Simulation summary

r2SCAN meta-GGA run on tetragonal intermetallic MgPd2Au [P4/mmm, No. 123] finished: L* = 81, a* coordinate in CIELAB color space = 1, colour coordinate b* = 1, C* value in CIELAB color space = 1
r²SCAN+rVV10 run on hexagonal SrZn3Sb3 (strontium zinc antimonide) [P63/m, No. 176] finished: L* = 64, a* coordinate in CIELAB color space = -3, colour coordinate b* = -11, C* value in CIELAB color space = 12
r2SCAN meta-GGA run on C14 Os2Pu finished: L* = 83, a* coordinate in CIELAB color space = 0.00, colour coordinate b* = 2, C* value in CIELAB color space = 2
r2SCAN meta-GGA run on tetragonal intermetallic Ti4MnCo5 [P4/mmm, No. 123] finished: L* = 77, a* coordinate in CIELAB color space = 0.00, colour coordinate b* = -4, C* value in CIELAB color space = 4
r2SCAN meta-GGA run on monoclinic intermetallic CaIrZnAl [C2/m, No. 12] finished: L* = 78, a* coordinate in CIELAB color space = 0.00, colour coordinate b* = 1, C* value in CIELAB color space = 1
r2SCAN meta-GGA run on tetragonal intermetallic TiPd2Pt9 [P4/mmm, No. 123] finished: L* = 87, a* coordinate in CIELAB color space = 0.00, colour coordinate b* = 5, C* value in CIELAB color space = 5
r2SCAN meta-GGA run on Sc5Ru6Si [Immm] finished: L* = 69, a* coordinate in CIELAB color space = -3, colour coordinate b* = -4, C* value in CIELAB color space = 5
r²SCAN+rVV10 run on monoclinic intermetallic MgBi2 [C2/m, No. 12] finished: L* = 82, a* coordinate in CIELAB color space = 0.00, colour coordinate b* = 2, C* value in CIELAB color space = 2
r2SCAN meta-GGA run on Ti2Ni2Zn3 [R-3m] finished: L* = 77, a* coordinate in CIELAB color space = 6, colour coordinate b* = 7, C* value in CIELAB color space = 9
r2SCAN meta-GGA run on tetragonal intermetallic TiW [I4/mmm, No. 139] finished: L* = 76, a* coordinate in CIELAB color space = 3, colour coordinate b* = 0.00, C* value in CIELAB color space = 3
r2SCAN meta-GGA run on cubic ZnMn2Se4 (zinc manganese selenide) [Fd-3m, No. 227] finished: L* = 54, C* value in CIELAB color space = 8
r2SCAN meta-GGA run on CrMn2Ru [Fm-3m] finished: L* = 74, a* coordinate in CIELAB color space = 3, colour coordinate b* = -5, C* value in CIELAB color space = 6
r2SCAN meta-GGA run on monoclinic Hf2PtGe2 (hafnium platinum germanide) [C2/m, No. 12] finished: L* = 76, a* coordinate in CIELAB color space = 0.00, colour coordinate b* = -1, C* value in CIELAB color space = 1
r2SCAN meta-GGA run on cubic intermetallic Fe2VGa [Fm-3m, No. 225] finished: L* = 79, a* coordinate in CIELAB color space = -1, colour coordinate b* = -4, C* value in CIELAB color space = 4
r2SCAN meta-GGA run on orthorhombic intermetallic Sr3Au9Sn2 [Immm, No. 71] finished: L* = 85, a* coordinate in CIELAB color space = 1, colour coordinate b* = 6, C* value in CIELAB color space = 6
r2SCAN meta-GGA run on hexagonal Nd5Co21B4 (neodymium cobalt boride) [P6/mmm, No. 191] finished: L* = 81, a* coordinate in CIELAB color space = 0.00, colour coordinate b* = 3, C* value in CIELAB color space = 3
r2SCAN meta-GGA run on TiMo5Ga2 [P-4m2] finished: L* = 80, a* coordinate in CIELAB color space = 1, colour coordinate b* = -1, C* value in CIELAB color space = 2
r2SCAN meta-GGA run on rhombohedral intermetallic Ca3PtZn8 [R-3m, No. 166] finished: L* = 87, a* coordinate in CIELAB color space = -5, colour coordinate b* = 4, C* value in CIELAB color space = 6
r2SCAN meta-GGA run on Dy5Tl3 [P63/mcm] finished: L* = 78, a* coordinate in CIELAB color space = -1, colour coordinate b* = 8, C* value in CIELAB color space = 8
r2SCAN meta-GGA run on monoclinic intermetallic Ag2Al [Cm, No. 8] finished: L* = 86, a* coordinate in CIELAB color space = -2, colour coordinate b* = 2, C* value in CIELAB color space = 3
r2SCAN meta-GGA run on orthorhombic Sr3Au4Si4 (strontium gold silicide) [Immm, No. 71] finished: L* = 78, a* coordinate in CIELAB color space = -6, colour coordinate b* = 12, C* value in CIELAB color space = 14
r2SCAN meta-GGA run on tetragonal intermetallic V2MoPt [P4/mmm, No. 123] finished: L* = 83, a* coordinate in CIELAB color space = 2, colour coordinate b* = 5, C* value in CIELAB color space = 5
r2SCAN meta-GGA run on hexagonal YPtSi (yttrium platinum silicide) [P-6m2, No. 187] finished: L* = 81, a* coordinate in CIELAB color space = -2, colour coordinate b* = 14, C* value in CIELAB color space = 14
r2SCAN meta-GGA run on hexagonal intermetallic LaMgCu [P-62m, No. 189] finished: L* = 83, a* coordinate in CIELAB color space = -2, colour coordinate b* = 7, C* value in CIELAB color space = 7
r2SCAN meta-GGA run on orthorhombic intermetallic CaFe2Al [Pmma, No. 51] finished: L* = 78, a* coordinate in CIELAB color space = 1, colour coordinate b* = 4, C* value in CIELAB color space = 5
r2SCAN meta-GGA run on SrCuZnGa [R3m] finished: L* = 74, a* coordinate in CIELAB color space = 0.00, colour coordinate b* = 0.00, C* value in CIELAB color space = 0.00
r2SCAN meta-GGA run on Nb2V2W3 [C2/m] finished: L* = 80, a* coordinate in CIELAB color space = 1, colour coordinate b* = 1, C* value in CIELAB color space = 1
r²SCAN+rVV10 run on rhombohedral Cd4HgPo5 [R3m, No. 160] finished: L* = 68, a* coordinate in CIELAB color space = -1, colour coordinate b* = 8, C* value in CIELAB color space = 8
r2SCAN meta-GGA run on tetragonal Ca2MgPd4As3 (calcium magnesium palladium arsenide) [P-4m2, No. 115] finished: L* = 74, a* coordinate in CIELAB color space = -2, colour coordinate b* = 13, C* value in CIELAB color space = 13
r2SCAN meta-GGA run on orthorhombic intermetallic SrCaZn4 [Imm2, No. 44] finished: L* = 84, a* coordinate in CIELAB color space = -1, colour coordinate b* = 2, C* value in CIELAB color space = 2
r2SCAN meta-GGA run on trigonal intermetallic Y3Rh2Ir [P-3m1, No. 164] finished: L* = 75, a* coordinate in CIELAB color space = 5, colour coordinate b* = 19, C* value in CIELAB color space = 20
r2SCAN meta-GGA run on tetragonal intermetallic YPtAl6 [P4/mmm, No. 123] finished: L* = 80, a* coordinate in CIELAB color space = 1, colour coordinate b* = 0.00, C* value in CIELAB color space = 1